Calculated properties

## Fe2Sb3 (R-3c)
DFT (PBEsol) results
lowest optical phonon at the zone centre (negative if imaginary): 79.23 cm⁻¹

## Ga2S2Te (Cc, #9), uniaxial ε_[100] = +3%, ε⊥ = 0
hybrid DFT (HSE06) results
lowest optical phonon at the zone centre (negative if imaginary): 55.13 cm⁻¹

## GaAs (P42/mnm, #136)
hybrid DFT (HSE06) results
lowest optical phonon at the zone centre (negative if imaginary): 25.61 cm⁻¹

## PRhF6 (R-3, #148)
SevenNet-0 (machine-learned potential) results
lowest optical phonon at the zone centre (negative if imaginary): 96.60 cm⁻¹

## CuV3 (Cmmm, #65)
DFT (PBEsol) results
lowest optical phonon at the zone centre (negative if imaginary): 94.91 cm⁻¹
electron-phonon coupling constant λ: 0.610
electrons' mean free path at 300 K: 3.511 nm

## Sc3HfAl8 (P3m1)
DFT (PBEsol) results
lowest optical phonon at the zone centre (negative if imaginary): 114.2 cm⁻¹
resistivity from phonons at 300 K (in the basal plane): 24.15 μΩ cm
resistivity from phonons at 300 K (along c): 37.71 μΩ cm
electron-phonon coupling constant λ: 0.224
electrons' mean free path at 300 K: 7.938 nm

## Hg7S5Se2 (R3m)
DFT (r2SCAN) results
lowest optical phonon at the zone centre (negative if imaginary): 13.94 cm⁻¹

## Pb4CdS3Se2 (I4mm), +2.25% biaxial strain in the (110) plane
hybrid DFT (HSE06) results
lowest optical phonon at the zone centre (negative if imaginary): -72.67 cm⁻¹

## Cd4HgSeTe4 (I-4), +1.2% uniaxial strain along [110]
PET-MAD-S 1.6 (machine-learned potential) results
lowest optical phonon at the zone centre (negative if imaginary): 30.49 cm⁻¹

## Pb3BaO4 (I4mm, #107)
DFT (PBEsol) results
remark: doubtful: it relaxed to a cell whose proportions differ from the given one's by over 8%
lowest optical phonon at the zone centre (negative if imaginary): 57.41 cm⁻¹
mean electronic relative permittivity: 6.209
long-wavelength refractive index (mean over directions): 2.492
birefringence (extraordinary less ordinary index): -0.202

## Nb2SrBa3O9 (P-3m1, #164), (10-10) in-plane biaxial strain of -4.5%, no out-of-plane cell relaxation
DFT (PBEsol) results
lowest optical phonon at the zone centre (negative if imaginary): -158.0 cm⁻¹

## InHg2CuTeS3 (P1, #1), cell parameters taken from CuHg2GaTeS3
DFT (PBEsol) results
lowest optical phonon at the zone centre (negative if imaginary): 24.83 cm⁻¹